First-principles data

trigonal PoSe<sub>2</sub> in P-3m1, no. 164, temperature: 300 / r2SCAN+rVV10 / lattice thermal conductivity κ<sub>L</sub> in the c direction at 300 K from the phonon BTE with the r2SCAN functional: 1.53 W/m-K
orthorhombic ZnAl<sub>2</sub>As<sub>2</sub>S in Cmc2<sub>1</sub>, no. 36, temperature: 300 / r²SCAN / lattice thermal conductivity κ<sub>L</sub> in the c direction at 300 K from the phonon BTE with the r2SCAN functional: 19.47 W/m-K
trigonal LaMgIO<sub>6</sub> in P312, no. 149, temperature: 300 / r²SCAN / lattice thermal conductivity κ<sub>L</sub> in the c direction at 300 K from the phonon BTE with the r2SCAN functional: 6.22 W/m-K
triclinic YScTe<sub>3</sub>Se in P-1, no. 2, temperature: 300 / r²SCAN / lattice thermal conductivity κ<sub>L</sub> in the c direction at 300 K from the phonon BTE with the r2SCAN functional: 0.98 W/m-K